HSE06+D3 predicts that Be2PoTe (Pna21) has a calculated bandgap of 2.53 eV.
MACE-MPA-0 (machine-learned potential) predicts that Au₂Br₄Cs₃Rb₃ (C2/m, no. 12) has a modulus of rigidity (Hill average) of 5.46 GPa, a Hill Young's modulus EH of 14.04 GPa, a frequency of the highest optical mode at Γ in the computed cell of 89.37 cm^-1, an enthalpy of mixing ΔH_mix from the Immm end members Rb₃AuBr₂ and Cs₃AuBr₂ of 5.447 meV/atom, a Hill-averaged Poisson ratio of 0.286 and a polycrystalline longitudinal elastic wave velocity vl of 2.094 km s⁻¹.